* PuSc₂Na₃S₆ (C2/m, #12): r2SCAN sizes of spin moments (with spin-orbit coupling, Pu) 4.50 μB
* Cs₂GeCl₅I (I4mm, #107), (110)-plane biaxial strain: +0.75%: PBEsol lowest optical phonon at the zone centre (negative if imaginary) 32.65 cm⁻¹
* K2PdO2 (Immm): r2SCAN static dielectric constant 8.7
* Rh₃Y₂Ge (R3̄m, #166), Ga atom occupying a Ge lattice site, site fraction 1/4: r²SCAN+SOC density of states within about 0.4 eV of the Fermi level 0.514 states/eV per atom
* FeMnTiSi (F4̄3m, #216): r2SCAN electrons per atom (filled shells, Si 3p) 3.1, band centre from the Fermi level (filled shells, Si 3p) -4.21 eV
* zinc gallium telluride (P4̄2m, #111): r²SCAN+rVV10 shifted to the HSE06 gap refractive index at 589 nm (across c) 3.46, refractive index at 589 nm (along c) 3.50
* ordered In₀.₈Ga₀.₂As₀.₂Sb₀.₈ (Imm2, #44), external pressure of 3 GPa: r2SCAN lattice constant a 4.434 Å, lattice constant b 4.432 Å, lattice constant c 31.33 Å, density 5.886 g/cm³, mean distance to the nearest neighbour 2.689 Å, shortest distance from In to its first shell of neighbours 2.639 Å
* Ca₂Si(100) [Pnma] on SrSi₆N₈(100) [Imm2], fit 2: r²SCAN+rVV10 work of separation 2.15 J/m², shortest distance across 1.87 Å, interface dipole -1.98 eV
* pyrochlore-type lanthanum zirconate, p-type carriers: HSE06 + SOC Seebeck coefficient at 300 K (doping 1e+18 per cm³) 714 μV/K, Seebeck coefficient at 300 K (doping 1e+19 per cm³) 516 μV/K, Seebeck coefficient at 300 K (doping 1e+20 per cm³) 321 μV/K, Seebeck coefficient at 300 K (doping 1e+21 per cm³) 140 μV/K
* In₄IrRuLa₂ (Amm2, #38): r2SCAN elastic constant (C44) 0.2 GPa, elastic constant (C55) 48.4 GPa, elastic constant (C66) 65.6 GPa
* IrScSi₂ (Pnma, #62): r2SCAN (remark: metallic, and in good metals electrons carry most of the heat) bulk over shear modulus 1.57, longitudinal sound speed 6.09 km/s, transverse sound speed 3.57 km/s, mean sound speed 3.96 km/s, Debye temperature 476 K, minimum lattice thermal conductivity 1.2 W/(m K)
* TiMn₂S₆ (P3̄m1, #164), (0001) slab, S termination above Mn, S and S: r²SCAN+rVV10 surface energy 0.17 J/m2